Q: What does DFT (r2SCAN) give for Nb6Al7 (space group R-3m, rhombohedral)?
A: The abs. cross section per particle volume (small sphere in water, 400–700 nm) is 13 μm²/μm³ and the abs. cross section per particle volume (small sphere in water, 700–1350 nm) is 4.3 μm²/μm³.

Task: estimate the DFT (r2SCAN) result for PdBr3F (space group C2/m, monoclinic).
Answer: Pd-4d N(E_F) per eV per Pd atom 0.26, Br-4p N(E_F) per eV per Br atom 0.26 and F-2p N(E_F) per eV per F atom 0.005

Task: estimate the DFT (r2SCAN) result for Ti6VRh5 (space group Cmmm, orthorhombic).
Answer: electronic DOS at the Fermi energy 0.71 per eV per atom

Task: estimate the r2SCAN+rVV10 result for GeAsTe (space group Pnna, orthorhombic) (temp. 300 K).
Answer: median velocity of phonons carrying heat along the best-conducting direction 1.3 km/s and median lifetime of phonons carrying heat along the best-conducting direction 22 ps

Task: estimate the Boltzmann equation in r2SCAN+U result for γ-dinickel orthosilicate (remark: without scattering by spins).
Answer: lattice thermal conductivity anisotropy κ_max/κ_min at 300 K (r2SCAN+U, BTE) 1.00, r2SCAN+U BTE phonon thermal conductivity κ_ph in the direction of poorest heat conduction at 300 K 28.49 W/m-K and average κ_lat (r2SCAN+U, 300 K) 28.5 W/m-K

Q: What does DFT (r2SCAN) give for CrRuP (space group Pnma, orthorhombic)?
A: The total magnetic moment per atom is 0.0 Bohr magnetons per atom.

Task: estimate the r2SCAN+U result for Gd2MnCrO6 (space group P21/c, monoclinic).
Answer: absolute difference between majority- and minority-spin VBM energies 1.55 eV and energy of the other spin channel's band edge above the conduction band minimum 1.63 eV

Task: estimate the HSE06+BSE result for CsRbPtH4 (space group I-4m2, tetragonal).
Answer: E_X (lowest bright state) 2.310 eV

Q: What does HSE06+D3 give for C3H9ClSi (space group P21/m, monoclinic) (pressurized to 8 GPa)?
A: The theoretical VBM–CBM gap is 7.5 eV.

Task: estimate the DFT (r2SCAN) result for Ta5Mn (space group C2/m, monoclinic).
Answer: ΔE_f 0.0 eV per atom

Q: What does DFT (r2SCAN) give for WCo7 (space group P-6m2, hexagonal) (temp. 600 K)?
A: The percentage ratio of third-order to harmonic forces under classical thermal sampling is 22, the four-phonon share of heat-carrying phonon scattering in per cent is 15 and the percentage of κ_lat carried by phonon coherences is 9.

Q: What does DFT (r2SCAN) give for zincblende beryllium monoxide (temp. 300 K)?
A: The cutoff frequency for 50% of the phonon heat transport in 100 nm grains is 414 cm⁻¹ and the cutoff frequency for 90% of the phonon heat transport in 100 nm grains is 584 cm⁻¹.

Task: estimate the vdW-DF-cx result for α-caesium chloride.
Answer: incompressibility 18 GPa
Experiment gives it a bulk modulus of 18.09 GPa (CsCl type, single crystal, 298 K, adiabatic, ultrasonic pulse).

Q: What does DFT (r2SCAN) give for Y3NiIr (space group C2/m, monoclinic)?
A: The imaginary part of the interband dielectric function at 3 eV is 12 and the imaginary part of the interband dielectric function at 5 eV is 6.9.

Q: What does DFT (PBEsol) give for ScGaAl2N4 (space group Cmmm, orthorhombic) (-1.5% axial strain in the [100] direction)?
A: The lowest zone-center optical phonon frequency (negative if imaginary) is 191.0 cm⁻¹.

Task: estimate the DFT (r2SCAN) result for Ca3Au4Zn2Sn2 (space group P-3m1, trigonal).
Answer: imaginary part of the interband dielectric function at 3 eV 9.5 and imaginary part of the interband dielectric function at 5 eV 6.3

Task: estimate the DFT (r2SCAN) result for the Cd 3d core level of Hg3CdS4 (space group I-42m) (reference: cadmium, in space group 194).
Answer: BE relative to the VBM 404.19 eV, XPS chemical shift -1.01 eV, core-level shift excluding final-state screening -1.92 eV and core-hole screening contribution to the binding energy shift 0.91 eV

Task: estimate the CCSD(T) embedded in RPA+ result for Br interstitial migration in zincblende zinc telluride (charge state -1) (remark: this method missed its lab check).
Answer: activation energy for 3D migration 0.85 eV

Task: estimate the WC result for SrPtSn (space group P213, cubic).
Answer: theoretical VBM–CBM gap 0.0 eV

Task: estimate the DFT (r2SCAN) result for Hg7CdH12 (space group P-1, triclinic).
Answer: theoretical E_g (with SOC) 0.00 eV

Task: estimate the DFT (r2SCAN) result for Gd(SH)3 (space group P63/m, hexagonal).
Answer: energy above hull (E_hull) 6 meV per atom, cohesive energy per atom 3.79 eV per atom and crystal density 3.77 g cm⁻³

Task: estimate the DFT (r2SCAN) result for NaBa4Am3O12 (space group Im-3m, cubic).
Answer: energy separation to the next valence band of the same spin 0.00 eV

Task: estimate the PET-OMat-S (machine-learned potential) result for a neutral In vacancy (site 5 of 6) in In3GaSe2S2 (space group P3m1) (48-atom cell, from the pure elements) (remark: doubtful: it includes the strain energy of another functional's geometry).
Answer: energy of formation 2.9 eV

Task: estimate the DFT (r2SCAN) result for Ni8PtGe2 (space group Immm, orthorhombic).
Answer: Ni-3d N(E_F) per eV per Ni atom 0.90, Pt-5d N(E_F) per eV per Pt atom 1.16, Ge-4s N(E_F) per eV per Ge atom 0.058 and Ge-4p N(E_F) per eV per Ge atom 0.18

Q: What does r2SCAN+rVV10 give for Y4AsTe3 (space group I4/mmm)?
A: The electronic DOS at the Fermi energy is 0.41 per eV per atom.

Task: estimate the DFT (r2SCAN) result for YAu7Zn5 (space group Imm2, orthorhombic).
Answer: imaginary part of the interband dielectric function at 3 eV 7.3 and imaginary part of the interband dielectric function at 5 eV 5.2

Task: estimate the r2SCAN+U result for BaFe(SO4)2 (space group P-1, triclinic).
Answer: gravimetric heat capacity at constant volume (298 K) 0.518 J/g·K

Q: What does DFT (r2SCAN) give for La2Pt3As (space group Fmmm, orthorhombic)?
A: The reflectivity for light of wavelength 450 nm is 47 %, the reflectivity for light of wavelength 550 nm is 46 %, the reflectivity for light of wavelength 633 nm is 52 % and the reflectivity for light of wavelength 650 nm is 52 %.

Task: estimate the DFT (r2SCAN) result for La3ZnIn2(110) (space group P4/mmm, tetragonal) (thickness t = 8.0 Å).
Answer: mean nearest-neighbour distance 3.292 Å, slab thickness between the outermost nuclei 5.371 Å and minimum nearest-neighbour distance 3.161 Å

Q: What does r2SCAN+U shifted to the HSE06 gap give for Li2Mg2MnFe(PO4)4 (space group P1, triclinic)?
A: The E_onset (direct absorption, α = 1/μm) is 3.37 eV, the theoretical absorption edge offset above E_g is 0.01 eV, the E_onset (direct absorption, α = 10/μm) is 3.98 eV, the absorption coefficient at 589 nm from direct transitions is 0.00 per μm and the maximum theoretical PV efficiency for a 0.5-micrometer-thick absorber (direct absorption only) is 0.8 %.

Task: estimate the rigid-ion Morse (force field) result for CaGe4O9 (space group C2, monoclinic).
Answer: volume per atom 13 A^3/atom

Task: estimate the r2SCAN+rVV10 result for amorphous C58B42 at 1.859 g/cm³ (remark: a learned potential made the glass; this method failed its lab check; its conductivities tend to be low).
Answer: Allen-Feldman thermal conductivity at 300 K 1.57 W/m-K and thermal diffusivity α at 300 K 0.866 mm²/s